With HSE, we obtain for a (022̄1)-oriented surface of Sr₄RhO₆ (R3̄c, no. 167) (O termination above O, Sr₂O (out of Sr₂O₂) and O, from the bulk band edges) a surface ionization energy of 4.88 eV.
With r2SCAN+U, we obtain for the (010) surface of Na2MnGeO4 (Pc) (ending in NaMnO over O, O and Ge, from the bulk band edges) a surface ionization energy of 4.82 eV.
Calculations on a (101̄0)-oriented surface of wurtzite beryllium oxide (BeO termination above BeO, from the bulk band edges) with r²SCAN yield a surface ionization energy of 7.60 eV.
With r²SCAN, we obtain for the (010) surface of BaSi7N10 (Pc) (ending in N over Ba, 2 Si and 2 N, from the bulk band edges) a surface ionization energy of 4.93 eV.
With HSE, we obtain for a (100)-oriented surface of Sr₂MoO₄ (Pbca, no. 61) (half a layer of O termination above Sr₂MoO₂, from the bulk band edges) a surface ionization energy of 3.64 eV.
Calculations on a (101̄)-oriented surface of ordered CuIn₀.₅Al₀.₅Se₀.₅S₁.₅ (P1, no. 1) (Cu termination above Se, from the bulk band edges) with r²SCAN yield a surface ionization energy of 5.07 eV.
Calculations on the (001) surface of RbAuCdS2 (Pcca) (10.4 Å film) with HSE yield a surface ionization energy of 4.04 eV.
With HSE, we obtain for a (001)-oriented surface of sodium tetraiodoindate (NaInI₄) (P2₁/c, no. 14) (I termination above I and Na, from the bulk band edges) a surface ionization energy of 6.86 eV.
Calculations on a (100)-oriented surface of ordered FeSe₁.₅S₀.₅ (Pm, no. 6) (S termination above Fe, from the bulk band edges) with HSE yield a surface ionization energy of 5.86 eV.
Calculations on a (010)-oriented surface of BeZnS₂ (Pmn2₁, no. 31) (slab thickness = 14.5 Å) with r²SCAN yield a surface ionization energy of 6.23 eV.
With r²SCAN, we obtain for the (001) surface of Ge5Si11 (P1) (ending in Si over Ge, Si and Ge, from the bulk band edges) a surface ionization energy of 4.85 eV.
Calculations on the (0001) surface of AgSbTeO6 (P-31c) (ending in half a plane of Ag over 3 O, from the bulk band edges) with r²SCAN yield a surface ionization energy of 5.84 eV.